When RbTlCu2I4 [I222] is calculated with r2SCAN+rVV10, the average electron effective mass is 2.50 m_0. When Mn(NH3)2Br2 [C2/m] is calculated with r2SCAN+U+rVV10, the average electron effective mass is 0.37 m_0. We ran r2SCAN+rVV10 on IrSI [Pmmn] and found that its average electron effective mass is 0.40 m_0. We ran r2SCAN on BeCdHgTe3 [Cm] and found that its average electron effective mass is 0.10 m_0. We ran r2SCAN+D3(BJ) on C6H8Ga2O4 [P-1] and found that its average electron effective mass is 0.70 m_0. When AgScSiSe4 [I-4] is calculated with r2SCAN+SOC, the average electron effective mass is 0.79 m_0. We ran r2SCAN on Li2YScS4 [P2/m] and found that its average electron effective mass is 0.64 m_0. When Sr4Ta2O9 [Pbcn] is calculated with r2SCAN, the average electron effective mass is 0.73 m_0. We ran r2SCAN on CaTeO4 [P21/c] and found that its average electron effective mass is 0.53 m_0. When C7H5F2NO2 [P212121] is calculated with r2SCAN+rVV10, the average electron effective mass is 6.60 m_0. When Al2TeSe4 [I4/m] is calculated with TASK, the average electron effective mass is 0.70 m_0. We ran r2SCAN+D3(BJ) on ordered Al0.125In0.125Ga0.75Te0.75S0.25 [Cm] and found that its average electron effective mass is 0.42 m_0. When high-temperature cubic RbClO4 is calculated with r2SCAN, the average electron effective mass is 0.60 m_0. When LiTiRuP [F-43m] is calculated with LDA, the average electron effective mass is 0.62 m_0. We ran optB86b-vdW on Bi2S2Te [R-3m] and found that its average electron effective mass is 0.16 m_0. When Fr2KCrH6 [Fm-3m] is calculated with r2SCAN, the average electron effective mass is 2.00 m_0. We ran r2SCAN+U+rVV10 on Fe2SbCl8 [C2/m] and found that its average electron effective mass is 4.30 m_0. We ran r2SCAN on SeO2 [P41212] and found that its average electron effective mass is 2.60 m_0. We ran r2SCAN+rVV10 on C22H32N6O6 [P-1] and found that its average electron effective mass is 15.00 m_0. We ran r2SCAN on Li3AmO4 [I4/mmm] and found that its average electron effective mass is 6.20 m_0. We ran r2SCAN+U on AgFeF5 [C2/c] and found that its average electron effective mass is 3.00 m_0. We ran r2SCAN+U on Na3MnRh3O8 [R-3m] and found that its average electron effective mass is 2.60 m_0. We ran r2SCAN+D3(BJ) on WMoSSe3 [P21/m] (at 0.5 GPa) (remark: doubtful) and found that its average electron effective mass is 0.83 m_0. We ran PBEsol on CsRbSrSe2O8 [R3m] and found that its average electron effective mass is 0.50 m_0.